Simulation summary

DFT-r2SCAN predicts that PrCuO2 in P63/mmc (remark: 4f moments left out) has a total magnetic moment of 0.00 μB/formula unit.

DFT-r2SCAN gives TaNi2Si2 in I4/mmm a total magnetic moment of 0.00 μB/formula unit.

r²SCAN+U predicts that K<sub>2</sub>TlMoF<sub>6</sub> in P2<sub>1</sub>/c has a total magnetic moment of 3.0 μB/formula unit.

HSE06+D3 gives KBNH<sub>5</sub> in P2<sub>1</sub>/c a total magnetic moment of 0.00 μB/formula unit.

DFT-r2SCAN gives Sn<sub>2</sub>VSe<sub>5</sub>Te in P3m1 (remark: another spin order may be lower) a total magnetic moment of 1.10 μB/formula unit.

DFT-r2SCAN predicts that Zn<sub>2</sub>SeS in I-42d has a total magnetic moment of 0.00 μB/formula unit.

DFT-r2SCAN gives BaSrMo<sub>2</sub>O<sub>6</sub> in P4/mmm a total magnetic moment of 0.00 μB/formula unit.

DFT-HSE06 predicts that HfSi2O6 in C2/c has a total magnetic moment of 0.00 μB/formula unit.

DFT-r2SCAN gives NaAs in P2<sub>1</sub>2<sub>1</sub>2<sub>1</sub> a total magnetic moment of 0.00 μB/formula unit.

DFT-r2SCAN gives Pd6Cu7 in I4/mmm a total magnetic moment of 0.00 μB/formula unit.

DFT-r2SCAN gives LaV<sub>2</sub>F<sub>11</sub> in I4/mcm (remark: another spin order may be lower) a total magnetic moment of 2.00 μB/formula unit.

r²SCAN+rVV10 gives RbSc<sub>3</sub>Te<sub>5</sub> in C2/m a total magnetic moment of 0.00 μB/formula unit.